Simulation summary

In$_5$Mg$_3$Ba$_2$ (space group P$\bar{4}$m2)
functional: r²SCAN
ρ × λ (worst axis): 42.9 ×10⁻¹⁶ Ω m²

Ca2Pd9Ga3 (space group C2/c)
functional: r²SCAN
ρ × λ (worst axis): 23.6 ×10⁻¹⁶ Ω m²

CuPd$_4$SrSb$_2$ (space group R$\bar{3}$m)
functional: r²SCAN
ρ × λ (worst axis): 31.2 ×10⁻¹⁶ Ω m²

BiLa$_4$Se$_3$ (space group I4/mmm)
functional: r²SCAN+rVV10
ρ × λ (worst axis): 20.3 ×10⁻¹⁶ Ω m²